First-principles data

Formula  Symmetry  Functional  Result
Gd2S3-type Sc2O3  -  hybrid DFT (HSE06)  unit cell volume 206.2 Å³; number of formula units Z 4
CuK2Rb3P2  R-3m  optB88-vdW  unit cell volume (hexagonal axes) 738.9 Å³; number of atoms in the cell 24; volume per atom 30.79 Å³